Computed values

r²SCAN+rVV10 predicts that Rb2RuSF4 in P4/mmm has a formation energy from the elements of -2.07 eV per atom.

r²SCAN+rVV10 predicts that Th(SeO3)2 in C2/m has a formation energy from the elements of -1.92 eV per atom.

DFT-PBEsol gives chalcopyrite CuTlTe2 a formation energy from the elements of -0.08 eV per atom. Experimentally, CuTlTe2 (phase not stated) has a formation enthalpy of -72.6 kJ/mol (298 K, EMF).

DFT-r2SCAN predicts that α-quartz-type BPO4 has a formation energy from the elements of -2.45 eV per atom.

r²SCAN+D4 predicts that Bi3Ga2Te3Br9 in C2/m (spin-paired calculation) has a formation energy from the elements of -0.68 eV per atom.

DFT-HSE06 gives Y3AgGeS7 in P6_3 a formation energy from the elements of -1.56 eV per atom.

PBE+D3 predicts that MgCd2Te3 in I-4m2 has a formation energy from the elements of -0.55 eV per atom.

DFT-r2SCAN gives MoCrB2 in I-4m2 a formation energy from the elements of -0.46 eV per atom.

DFT-PBE gives TiMoSi in P3m1 a formation energy from the elements of -0.06 eV per atom.

DFT-r2SCAN gives BaInGe in P6_3/mmc a formation energy from the elements of -0.62 eV per atom.

DFT-r2SCAN predicts that Rb2In5As in P4/nmm has a formation energy from the elements of -0.32 eV per atom.

r²SCAN+rVV10 gives LaSnSe in P4/nmm a formation energy from the elements of -1.56 eV per atom.

DFT-r2SCAN predicts that SrTa2O6 in P4/mmm has a formation energy from the elements of -3.27 eV per atom.

r²SCAN+rVV10 gives Li3Ba2BiTe3 in Pmm2 a formation energy from the elements of -1.28 eV per atom.

DFT-PBE gives Ti2VCN2 in I4mm (remark: doubtful: it includes the strain energy of another functional's geometry) a formation energy from the elements of -1.25 eV per atom.

DFT-r2SCAN gives HgCd(CN)4 in P-43m a formation energy from the elements of 0.46 eV per atom.

DFT-r2SCAN predicts that Pb7Ge2Te10 in R-3m has a formation energy from the elements of -0.31 eV per atom.

DFT-PBE predicts that HfVCSi in P4/mmm has a formation energy from the elements of 0.17 eV per atom.

DFT (LDA) predicts that GeSiC2 in P-6m2 has a formation energy from the elements of 0.60 eV per atom.

DFT-r2SCAN predicts that Rb4BaW3O12 in P6_3 has a formation energy from the elements of -2.49 eV per atom.

DFT-r2SCAN gives YCo9Si4 in I4/mcm a formation energy from the elements of -0.40 eV per atom.

DFT-r2SCAN gives Cs2H(SH) in Amm2 a formation energy from the elements of -0.64 eV per atom.

r²SCAN+U predicts that LiVBO4 in Cmcm has a formation energy from the elements of -2.51 eV per atom.

DFT-PBE gives SrS3 in Aea2 a formation energy from the elements of -1.03 eV per atom.